DFT results

compound, space group, case, functional, remark, result
NiCu2, I4/mmm, -2.4% uniaxial strain along [110], PET-OMAD-S (machine-learned potential), -, "energy relative to the unstrained structure 1.609 meV/atom; uniaxial stress (+ tensile, − compressive) -1.869 GPa"
Ru2CoNi2Al3 intermetallic, "R3m, rhombohedral", uniaxially strained by +1% along [1-100], PET-OMat-S (machine-learned potential), -, "energy relative to the unstrained structure 0.726 meV/atom; uniaxial stress (+ tensile, − compressive) 1.821 GPa"
Ga2CS, I-42d, "-3.6% biaxial strain in the (100) plane, other dimensions held", LDA, -, energy relative to the unstrained structure 39.11 meV/atom; average in-plane stress (σ_xx + σ_yy)/2 (tensile > 0) -11.92 GPa
Al2BAs3, "P3m1, trigonal", "ε_biax = +3% in the (0001) plane, all other strains zero", r2SCAN, -, energy relative to the unstrained structure 20.72 meV/atom; average in-plane stress (σ_xx + σ_yy)/2 (tensile > 0) 5.225 GPa
Pt7Ni2, P-31m, +0.8% biaxial strain in the (11-20) plane, MEAM (force field), -, energy relative to the unstrained structure 1.741 meV/atom; average in-plane stress (σ_xx + σ_yy)/2 (tensile > 0) 2.424 GPa
CuAgCdGeSe2Te2, "P1, triclinic", "+2% strain along the [010] axis, no transverse cell relaxation", PBEsol, -, "energy relative to the unstrained structure 2.156 meV/atom; uniaxial stress (+ tensile, − compressive) 1.361 GPa"
GaBPAs, "R3m, rhombohedral", under biaxial strain of +1.2% in the (0001) plane, optB88-vdW, -, energy relative to the unstrained structure 3.260 meV/atom; average in-plane stress (σ_xx + σ_yy)/2 (tensile > 0) 2.380 GPa
Mg3Cu2In intermetallic, "P4/mmm, tetragonal", under biaxial strain of +0.75% in the (001) plane, r2SCAN, "doubtful: the k-mesh, or the interpolation on it, may be too coarse", energy relative to the unstrained structure 1.025 meV/atom; average in-plane stress (σ_xx + σ_yy)/2 (tensile > 0) 0.674 GPa
β-BeO, -, under biaxial strain of -1.2% in the (001) plane, PBEsol, -, energy relative to the unstrained structure 2.972 meV/atom; average in-plane stress (σ_xx + σ_yy)/2 (tensile > 0) -4.962 GPa
InSbGeTe4, "R3m, rhombohedral", under biaxial strain of -2% in the (0001) plane, r2SCAN+rVV10, -, energy relative to the unstrained structure 6.535 meV/atom; average in-plane stress (σ_xx + σ_yy)/2 (tensile > 0) -1.782 GPa
cobalt iron aluminum silicide Co8Fe4AlSi3, "Pm-3m, cubic", under biaxial strain of +1.5% in the (001) plane, PET-OMat-S (machine-learned potential), -, energy relative to the unstrained structure 2.984 meV/atom; average in-plane stress (σ_xx + σ_yy)/2 (tensile > 0) 2.985 GPa
scandium germanide Sc5Ge3, "P63/mcm, hexagonal", uniaxially strained by +1.6% along [1-100], PET-OMAD-S (machine-learned potential), -, "energy relative to the unstrained structure 2.591 meV/atom; uniaxial stress (+ tensile, − compressive) 2.641 GPa"
Zr6CN4O, "C2, monoclinic", under biaxial strain of -1.5% in the (001) plane, PET-OMat-S (machine-learned potential), -, energy relative to the unstrained structure 6.719 meV/atom; average in-plane stress (σ_xx + σ_yy)/2 (tensile > 0) -5.949 GPa
Fe2Pd3Ni3 intermetallic, "Pm, monoclinic", under biaxial strain of +1.5% in the (001) plane, PET-OMat-S (machine-learned potential), -, energy relative to the unstrained structure 5.226 meV/atom; average in-plane stress (σ_xx + σ_yy)/2 (tensile > 0) 4.182 GPa
cadmium zinc selenide CdZn4Se5, "R3m, rhombohedral", under biaxial strain of -0.75% in the (0001) plane, vdW-DF2, -, energy relative to the unstrained structure 1.125 meV/atom; average in-plane stress (σ_xx + σ_yy)/2 (tensile > 0) -0.677 GPa
CoPt4 intermetallic, "I4/mmm, tetragonal", "ε_biax = +1.6% in the (001) plane, all other strains zero", EAM (force field), -, energy relative to the unstrained structure 12.92 meV/atom; average in-plane stress (σ_xx + σ_yy)/2 (tensile > 0) 8.738 GPa
Nb2AlC MAX phase, P63/mmc, +1.2% shear strain between [1-100] and [11-20], PET-OMat-S (machine-learned potential), -, energy relative to the unstrained structure 0.664 meV/atom; shear stress τ 1.214 GPa
Ti5Ga, Cmmm, +2% uniaxial strain along [001], SevenNet-0 (machine-learned potential), doubtful: it relaxed to a cell whose proportions differ from the given one's by over 8%, "energy relative to the unstrained structure 0.571 meV/atom; uniaxial stress (+ tensile, − compressive) 0.536 GPa"
silver tantalum chloride AgTaCl6, "R-3, rhombohedral", under biaxial strain of +0.75% in the (0001) plane, BEEF-vdW, -, energy relative to the unstrained structure 0.011 meV/atom; average in-plane stress (σ_xx + σ_yy)/2 (tensile > 0) 0.207 GPa
cubic MnZrF6, -, under biaxial strain of -0.5% in the (001) plane, PET-OMat-S (machine-learned potential), -, energy relative to the unstrained structure 0.503 meV/atom; average in-plane stress (σ_xx + σ_yy)/2 (tensile > 0) -0.911 GPa
Cs4K2SbP, "P-6m2, hexagonal", uniaxially strained by -1% along [0001], PBEsol, -, "energy relative to the unstrained structure 0.326 meV/atom; uniaxial stress (+ tensile, − compressive) -0.224 GPa"
Nb4W2Mo3 intermetallic, "P-3m1, trigonal", under biaxial strain of +1% in the (0001) plane, PET-OMat-S (machine-learned potential), -, energy relative to the unstrained structure 2.766 meV/atom; average in-plane stress (σ_xx + σ_yy)/2 (tensile > 0) 2.641 GPa
lead tin selenide PbSnSe2, "Amm2, orthorhombic", "+2% strain along the [010] axis, no transverse cell relaxation", LDA, -, "energy relative to the unstrained structure 3.077 meV/atom; uniaxial stress (+ tensile, − compressive) 1.845 GPa"
zinc-blende GaN, F-43m, +2% biaxial strain in the (110) plane, PET-OMat-S (machine-learned potential), -, energy relative to the unstrained structure 10.72 meV/atom; average in-plane stress (σ_xx + σ_yy)/2 (tensile > 0) 7.104 GPa